Simulation summary

the study of doping limits (r2SCAN, against HSE06's band edges) gives Na2Zn2Si2O7 in Ama2 a CBM energy minus n-type Fermi-level pinning energy of 0.58 eV and a p-type doping limit relative to the valence band maximum of 1.71 eV.
the study of doping limits (r2SCAN, against HSE06's band edges) gives In₂Ti₂O₇ in C2/m, No. 12 a CBM energy minus n-type Fermi-level pinning energy of 0.30 eV and a p-type doping limit relative to the valence band maximum of 2.09 eV.